Computed values

Task: estimate the r2SCAN meta-GGA result for AcCClN2 (P2_1/m, #11).
Answer: hull distance 0.0 meV/atom, E_coh per atom 5.92 eV/atom, mass density 5.78 g/cm3 and formation energy per atom including spin-orbit coupling -1.513 eV/atom

Q: What does r2SCAN meta-GGA give for O7P2Ru (P-1, #2)?
A: The hull distance is 0.0 meV/atom, the E_coh per atom is 5.23 eV/atom and the mass density is 3.63 g/cm3.

Q: What does r2SCAN+rVV10 give for In2MoO10Te2 (P2_1/c, #14)?
A: The hull distance is 0.0 meV/atom, the E_coh per atom is 4.67 eV/atom, the mass density is 6.12 g/cm3 and the formation energy per atom including spin-orbit coupling is -1.672 eV/atom.

Q: What does r2SCAN+rVV10 give for C10H2Ag4O8 (P2_1/c, #14)?
A: The hull distance is 231 meV/atom, the E_coh per atom is 5.39 eV/atom and the mass density is 4.15 g/cm3.